Compound; Symmetry; Method; Conventional cell volume (Z = 4) [Å³]
ScB2N3; Fmm2; vdW-DF-cx; 232.7